Simulation summary

Within BLYP, C1 N4 Sn2 (Aea2) is found to have a volume of the unit cell of 560.4 Å³ and a number of formula units Z of 4.

Within r2SCAN, Co3 Ni2 Pd1 (C2/m) is found to have a volume of the unit cell of 274.3 Å³, a number of atoms in the cell of 24 and a volume per atom of 11.43 Å³.

Cs2HgSiSe4 (I-4) was studied in r2SCAN, where its volume of the unit cell equals 543.7 Å³, its number of atoms in the cell equals 16 and its volume per atom equals 33.98 Å³.

Al2 Cu3 Ga1 S6 (C2/m) was studied in PBEsol, where its volume of the unit cell (Z = 2) equals 443.7 Å³ and its volume per atom equals 18.49 Å³.

Ca3Al4Ga2 (P-62m) was studied in SCAN+rVV10, where its volume of the unit cell equals 192.7 Å³ and its number of formula units Z equals 1.

Al1 Ba2 O6 W1 (Fm-3m) was studied in LDA, where its volume of the unit cell (40 atoms) equals 482.3 Å³.

molybdite (molybdenum(VI) oxide) was studied in rev-vdW-DF2, where its volume of the unit cell (Z = 4) equals 204.3 Å³.

Within PBEsol, VMo2B2 (P4/mbm) is found to have a volume of the unit cell (10 atoms) of 106.2 Å³.